Computed values

According to MACE-MPA-0+D3(BJ) (machine-learned potential), yttrium zinc tin nitride (Y2ZnSnN4) in Pm, #6 has a lowest ω_opt(Γ) (< 0 if imaginary) of 62.08 cm⁻¹.
At the DFT-PBEsol level, the Mg-Sc-Pb compound Mg2ScPb in P4/mmm, #123 (same cell size and shape as Mg2ScSn) shows a lowest ω_opt(Γ) (< 0 if imaginary) of 129.1 cm⁻¹.